Simulation summary

## Ca2HfTiO6 (No. 14)
r²SCAN results
second-order elastic constant C11: 298 GPa
second-order elastic constant C12: 131 GPa
second-order elastic constant C13: 100 GPa
second-order elastic constant C22: 324 GPa
second-order elastic constant C23: 102 GPa
second-order elastic constant C33: 331 GPa

## Ca2Al2O5 (No. 69)
r²SCAN results
second-order elastic constant C11: 249 GPa
second-order elastic constant C12: 76.0 GPa
second-order elastic constant C13: 119 GPa
second-order elastic constant C22: 198 GPa
second-order elastic constant C23: 131 GPa
second-order elastic constant C33: 246 GPa